Simulation summary

Formula; Symmetry; System; Method; Remark; Peak relaxation-time-normalized power factor at room temperature [×10¹⁰ W/(m K² s)]; Peak relaxation-time-normalized power factor at 600 K [×10¹⁰ W/(m K² s)]; Peak relaxation-time-normalized power factor at 900 K [×10¹⁰ W/(m K² s)]
PdSb₂F₁₂; P-1, No. 2; valence-band holes; HSE06 + SOC; The holes are so heavy that they may hop rather than move in bands, which the calculation assumes; 5.0; 3.4; 2.4
Mg₂TeS; I-42d, No. 122; valence-band holes; r2SCAN + SOC; -; 13; 22; 26
SrNb₂O₆; C2/m, No. 12; conduction-band electrons; HSE06 + SOC; -; 7.4; 23; 36
Zn₄P₆ON₁₂; I-43m, No. 217; conduction-band electrons; HSE06 + SOC; -; 9.7; 16; 17